{"compound": "NiPSe3", "space_group": "C2/m", "method": "r2SCAN+rVV10", "rms displacement along one axis at 298 K (Ni) [Å]": 0.102, "rms displacement along one axis at 298 K (P) [Å]": 0.090, "rms displacement along one axis at 298 K (Se) [Å]": 0.098}
{"compound": "Mn₃O₄F₂", "space_group": "C2/m, no. 12", "method": "r2SCAN+U", "electron mass (along b) [m_e]": 0.67, "electron mass (along a) [m_e]": 1.5, "electron mass (along c) [m_e]": 11}
{"compound": "Bi₂CdNpO₈", "space_group": "Cmmm, no. 65", "method": "DFT (r2SCAN)", "calculated band gap with spin-orbit coupling [eV]": 0.00}
{"compound": "Ti2WNi", "space_group": "P4/mmm", "method": "EAM (force field)", "shear modulus (Hill average) [GPa]": 64.86, "Young's modulus (Hill average) [GPa]": 171.7, "elastic constant C11 [GPa]": 227.1, "elastic constant C12 [GPa]": 131.7, "elastic constant C13 [GPa]": 140.4, "elastic constant C33 [GPa]": 188.9}